{"compound": "BN", "space_group": "Fmm2", "system": "at 2 GPa", "method": "rev-vdW-DF2", "longest distance from B to its first shell of neighbours [Å]": 1.448, "change in volume [%]": -4.768}